DFT results

[r2SCAN+rVV10] C5H7BClNO2 in Pc: shear modulus = 9.3 GPa, Young's modulus (Y) = 23.6 GPa, Poisson's ratio (μ) = 0.27, D_calc = 1.56 g/cm^3, bulk modulus = 16.0 GPa, universal elastic anisotropy (A_U) = 6.4
[r²SCAN] Zr2Nb2Rh in I4/mmm: product of resistivity and electron mean free path along the least favourable axis = 21.7 ×10⁻¹⁶ Ω m²
[r2SCAN+rVV10] KCeZnTe₃ in Cmcm: electron m* (∥ a) = 8.6 m_0, effective electron mass in the c direction = 22 m_0
[r²SCAN] ZnMn₄O₈ in R3̄m: net magnetization = 0.32 T, spin polarization at the Fermi level = -100 %
[r²SCAN] Au₈Zn in Immm: lightness in the CIE L*a*b* color space = 87, CIELAB a* (+ red, − green) = 7, color parameter b* = 31, chroma C* = 32
[r²SCAN] BaAl(BO₃)F₂ in P6̄2c: maximum polar-mode LO frequency ω_LO = 1383 cm^-1
[r²SCAN] Cs₅PuO₆ in C2/m: magnetic moment on the plutonium atom = 1.21 Bohr magnetons
[r2SCAN+rVV10] Ba₂BiInSe₅ in Cmc2₁, self-trapped hole (remark: no self-trapped carrier was found): energy gain of the trapped state over the delocalized state = 0.00 eV
[r2SCAN with spin–orbit coupling] AgMnF4 in I41md: local orbital moment on Ag for spin quantisation along the c axis = 0.007 Bohr magnetons, silver orbital moment m_orb for S ∥ a = 0.008 Bohr magnetons
[r2SCAN+rVV10] PbThTe₃ in P2₁/m: electron band mass = 1.20 m_0
[r²SCAN] Ba₄CaMg₃ in Pmmm: formation enthalpy = 0.0 eV per atom
[r2SCAN shifted to the HSE06 gap] CaSnO₂S in P4mm: calculated absorption onset relative to the band gap = 0.56 eV, direct absorption onset at α = 10 μm⁻¹ = 4.29 eV, direct-transition absorption coefficient α(589 nm) = 0.81 per μm, ideal solar cell efficiency for a 0.5 μm thick absorber with direct absorption only = 15.5 %
[r²SCAN] GeB₄O₇ in Pmn2₁ (remark: signs depend on the cell's orientation): piezoelectric polarisation per unit strain, e15 = 0.38 C/m2, piezoelectric polarisation per unit strain, e24 = 0.81 C/m2, piezoelectric polarisation per unit strain, e31 = 0.46 C/m2, piezoelectric polarisation per unit strain, e32 = 0.90 C/m2, piezoelectric polarisation per unit strain, e33 = 0.36 C/m2
[r2SCAN shifted to the HSE06 gap] Cd₃(SeO₃)₂(SeO₄) in P2₁: long-wavelength limit of the optical refractive index n_∞ = 1.86, ε_∞ = 3.48, index of refraction n for 589 nm light = 1.90, birefringence in the long-wavelength limit = 0.083, double refraction for 589 nm light = 0.088, Abbe number = 36
[r²SCAN] Ge(TeO₃)₂ in P2₁/c: electron density-of-states effective mass = 4.6 m_0, 300 K effective density of conduction-band states N_C = 2.5e+20 cm^-3, energy separation to the next conduction band = 0.00 eV, effective mass of holes = 3.0 m_0, valence-band density-of-states effective mass = 4.2 m_0, effective density of states at the valence band edge at 300 K = 2.2e+20 cm^-3
[r²SCAN] Cu₆Au₃Ga in P2₁/m: EFG tensor eigenvalue V_zz for Ga = 2.21 ×10²¹ V/m², η_Q(Ga) = 0.38, Ga quadrupolar coupling constant C_Q (absolute value) = 9.14 MHz, highest zero-field quadrupole resonance frequency of the Ga nuclei = 4.68 MHz